Computed values

La3YAl8 (R3m) by DFT (r2SCAN) => plasma frequency ωp 3.00 eV, RMS Fermi velocity 3.23 ×10⁵ m/s, ρλ 19.9 ×10⁻¹⁶ Ω m², ħω_p,min 2.91 eV, ħω_p (max) 3.04 eV, electrical resistivity times electron mean free path (ρ·λ) for transport along the best axis 19.3 ×10⁻¹⁶ Ω m²
Ca2ZnAl (P4/mmm) by DFT (r2SCAN) => plasma frequency ωp 4.44 eV, RMS Fermi velocity 6.65 ×10⁵ m/s, ρλ 17.9 ×10⁻¹⁶ Ω m², ħω_p,min 3.65 eV, ħω_p (max) 5.69 eV, electrical resistivity times electron mean free path (ρ·λ) for transport along the best axis 11.9 ×10⁻¹⁶ Ω m²
Ti3ZnN (Cmcm) by DFT (r2SCAN) => plasma frequency ωp 3.22 eV, RMS Fermi velocity 2.83 ×10⁵ m/s, ρλ 14.3 ×10⁻¹⁶ Ω m², ħω_p,min 1.67 eV, ħω_p (max) 4.49 eV, electrical resistivity times electron mean free path (ρ·λ) for transport along the best axis 7.98 ×10⁻¹⁶ Ω m²
Fe2MnAl (P4/mmm) by DFT (r2SCAN) => plasma frequency ωp 3.80 eV, RMS Fermi velocity 3.41 ×10⁵ m/s, ρλ 14.2 ×10⁻¹⁶ Ω m², ħω_p,min 3.39 eV, ħω_p (max) 4.00 eV, electrical resistivity times electron mean free path (ρ·λ) for transport along the best axis 13.8 ×10⁻¹⁶ Ω m²
ZrTi3As2P2 (P3m1) by DFT (r2SCAN) => plasma frequency ωp 2.60 eV, RMS Fermi velocity 3.49 ×10⁵ m/s, ρλ 27.3 ×10⁻¹⁶ Ω m², ħω_p,min 1.95 eV, ħω_p (max) 2.86 eV, electrical resistivity times electron mean free path (ρ·λ) for transport along the best axis 23.3 ×10⁻¹⁶ Ω m²
YNiAl4 (Pmma) by DFT (r2SCAN) => plasma frequency ωp 3.29 eV, RMS Fermi velocity 3.96 ×10⁵ m/s, ρλ 19.7 ×10⁻¹⁶ Ω m², ħω_p,min 2.99 eV, ħω_p (max) 3.47 eV, electrical resistivity times electron mean free path (ρ·λ) for transport along the best axis 17.1 ×10⁻¹⁶ Ω m²
Ca2Mg5Zn4 (Immm) by DFT (r2SCAN) => plasma frequency ωp 4.60 eV, RMS Fermi velocity 6.34 ×10⁵ m/s, ρλ 15.8 ×10⁻¹⁶ Ω m², ħω_p,min 4.08 eV, ħω_p (max) 4.90 eV, electrical resistivity times electron mean free path (ρ·λ) for transport along the best axis 14.1 ×10⁻¹⁶ Ω m²
Ca2LaMn4AmO12 (Pm) by r2SCAN+U => plasma frequency ωp 2.26 eV, RMS Fermi velocity 3.01 ×10⁵ m/s, ρλ 35.9 ×10⁻¹⁶ Ω m², ħω_p,min 2.09 eV, ħω_p (max) 2.53 eV, electrical resistivity times electron mean free path (ρ·λ) for transport along the best axis 31.3 ×10⁻¹⁶ Ω m²
La5YMg2 (I4/mmm) by DFT (r2SCAN) => plasma frequency ωp 3.09 eV, RMS Fermi velocity 3.26 ×10⁵ m/s, ρλ 18.8 ×10⁻¹⁶ Ω m², ħω_p,min 2.86 eV, ħω_p (max) 3.19 eV, electrical resistivity times electron mean free path (ρ·λ) for transport along the best axis 18.4 ×10⁻¹⁶ Ω m²
Rh5Ga2Si (Pbam) by DFT (r2SCAN) => plasma frequency ωp 2.80 eV, RMS Fermi velocity 3.16 ×10⁵ m/s, ρλ 21.1 ×10⁻¹⁶ Ω m², ħω_p,min 2.22 eV, ħω_p (max) 3.51 eV, electrical resistivity times electron mean free path (ρ·λ) for transport along the best axis 14.4 ×10⁻¹⁶ Ω m²
Li6Au5Cd (Immm) by DFT (r2SCAN) => plasma frequency ωp 6.93 eV, RMS Fermi velocity 10.5 ×10⁵ m/s, ρλ 11.3 ×10⁻¹⁶ Ω m², ħω_p,min 6.32 eV, ħω_p (max) 7.36 eV, electrical resistivity times electron mean free path (ρ·λ) for transport along the best axis 10.3 ×10⁻¹⁶ Ω m²
Hf3Ti3GaSb2 (P-62m) by DFT (r2SCAN) => plasma frequency ωp 1.71 eV, RMS Fermi velocity 2.82 ×10⁵ m/s, ρλ 51.3 ×10⁻¹⁶ Ω m², ħω_p,min 1.25 eV, ħω_p (max) 2.37 eV, electrical resistivity times electron mean free path (ρ·λ) for transport along the best axis 27.8 ×10⁻¹⁶ Ω m²
ZrAuZnGa (Pmmm) by DFT (r2SCAN) => plasma frequency ωp 5.20 eV, RMS Fermi velocity 6.41 ×10⁵ m/s, ρλ 12.3 ×10⁻¹⁶ Ω m², ħω_p,min 4.97 eV, ħω_p (max) 5.45 eV, electrical resistivity times electron mean free path (ρ·λ) for transport along the best axis 11.3 ×10⁻¹⁶ Ω m²
LaScMgSn2 (I-4m2) by DFT (r2SCAN) => plasma frequency ωp 2.69 eV, RMS Fermi velocity 4.59 ×10⁵ m/s, ρλ 32.3 ×10⁻¹⁶ Ω m², ħω_p,min 2.26 eV, ħω_p (max) 3.39 eV, electrical resistivity times electron mean free path (ρ·λ) for transport along the best axis 21.2 ×10⁻¹⁶ Ω m²
Ti2Ni12P7 (P-6) by DFT (r2SCAN) => plasma frequency ωp 1.31 eV, RMS Fermi velocity 1.36 ×10⁵ m/s, ρλ 43.6 ×10⁻¹⁶ Ω m², ħω_p,min 1.12 eV, ħω_p (max) 1.62 eV, electrical resistivity times electron mean free path (ρ·λ) for transport along the best axis 28.2 ×10⁻¹⁶ Ω m²
MgCoRuP2 (I-4m2) by DFT (r2SCAN) => plasma frequency ωp 3.75 eV, RMS Fermi velocity 5.18 ×10⁵ m/s, ρλ 18.8 ×10⁻¹⁶ Ω m², ħω_p,min 3.73 eV, ħω_p (max) 3.78 eV, electrical resistivity times electron mean free path (ρ·λ) for transport along the best axis 17.8 ×10⁻¹⁶ Ω m²
Y2Rh3ZnGa4 (P-4m2) by DFT (r2SCAN) => plasma frequency ωp 4.60 eV, RMS Fermi velocity 5.07 ×10⁵ m/s, ρλ 12.3 ×10⁻¹⁶ Ω m², ħω_p,min 2.89 eV, ħω_p (max) 5.24 eV, electrical resistivity times electron mean free path (ρ·λ) for transport along the best axis 9.40 ×10⁻¹⁶ Ω m²
Pd3Ag2As2 (C2/m) by DFT (r2SCAN) => plasma frequency ωp 4.21 eV, RMS Fermi velocity 6.09 ×10⁵ m/s, ρλ 18.1 ×10⁻¹⁶ Ω m², ħω_p,min 3.26 eV, ħω_p (max) 4.88 eV, electrical resistivity times electron mean free path (ρ·λ) for transport along the best axis 14.4 ×10⁻¹⁶ Ω m²
CuAg7 (R-3m) by DFT (r2SCAN) => plasma frequency ωp 8.84 eV, RMS Fermi velocity 13.8 ×10⁵ m/s, ρλ 8.87 ×10⁻¹⁶ Ω m², ħω_p,min 8.26 eV, ħω_p (max) 9.11 eV, electrical resistivity times electron mean free path (ρ·λ) for transport along the best axis 8.16 ×10⁻¹⁶ Ω m²
Ba4ZnIn3 (P4/mmm) by DFT (r2SCAN) => plasma frequency ωp 3.97 eV, RMS Fermi velocity 5.55 ×10⁵ m/s, ρλ 19.5 ×10⁻¹⁶ Ω m², ħω_p,min 3.51 eV, ħω_p (max) 4.18 eV, electrical resistivity times electron mean free path (ρ·λ) for transport along the best axis 16.8 ×10⁻¹⁶ Ω m²
Lu2Ta2O7 (Fd-3m) by DFT (r2SCAN) => plasma frequency ωp 1.17 eV, RMS Fermi velocity 2.66 ×10⁵ m/s, ρλ 99.2 ×10⁻¹⁶ Ω m²
ScMnRh2 (Fm-3m) by DFT (r2SCAN) => plasma frequency ωp 4.31 eV, RMS Fermi velocity 4.21 ×10⁵ m/s, ρλ 14.2 ×10⁻¹⁶ Ω m², spin polarization of the current -39 %
Sc4Zr2C3S3 (C2/c) by DFT (r2SCAN) => plasma frequency ωp 3.44 eV, RMS Fermi velocity 4.93 ×10⁵ m/s, ρλ 21.1 ×10⁻¹⁶ Ω m², ħω_p,min 0.70 eV, ħω_p (max) 4.22 eV, electrical resistivity times electron mean free path (ρ·λ) for transport along the best axis 14.2 ×10⁻¹⁶ Ω m²
Y3SeS2 (Immm) by DFT (r2SCAN) => plasma frequency ωp 5.61 eV, RMS Fermi velocity 7.65 ×10⁵ m/s, ρλ 12.9 ×10⁻¹⁶ Ω m², ħω_p,min 4.44 eV, ħω_p (max) 6.43 eV, electrical resistivity times electron mean free path (ρ·λ) for transport along the best axis 10.3 ×10⁻¹⁶ Ω m²